compound & symmetry & method & calculated lowest direct bandgap [eV] \\
\hline
Ni2CoTi3(PO4)6 & No. 1 & HSE & 2.46 \\